DFT results

Pb$_{3}$Sn$_{3}$C$_{4}$Ge$_{2}$ (#25), -1% [100] uniaxial strain / DFT (r2SCAN) / d$_{max}$ from Ge to its first coordination shell 2.698 Å / mean transverse normal strain 0.211 %
ordered Sn$_{0.125}$Ge$_{0.25}$Si$_{0.625}$ (#25) / DFT (r2SCAN) / d$_{max}$ from Ge to its first coordination shell 2.420 Å
HfGe2 (Cmcm), -4.5% biaxial strain in the (010) plane / DFT (r2SCAN) / d$_{max}$ from Ge to its first coordination shell 2.844 Å / perpendicular strain ε$_{⊥}$ along the (010) normal 4.298 %
PtGe$_{6}$S$_{2}$Se$_{5}$ (#12), at 2 gigapascals / DFT-PBEsol / d$_{max}$ from Ge to its first coordination shell 2.919 Å / relative change in volume ΔV/V$_{0}$ -3.804 %